DFT results

Q: What does r2SCAN give for a (11-22)-oriented hexagonal Mn<sub>10</sub>Si<sub>3</sub>Sb<sub>3</sub> surface (P-62m, no. 189)?
A: The surface energy is 0.71 J/m2.

Task: estimate the r2SCAN+rVV10 result for a (101)-oriented orthorhombic SnZrCdS<sub>4</sub> surface (Imma, no. 74) (differently terminated).
Answer: surface energy 0.37 J/m2